Simulation summary

When ordered HfTe0.5Se0.5 (Imma) is calculated with r2SCAN+D3(BJ), the mean Se–neighbor distance (5 nearest neighbors) is 2.755 Å.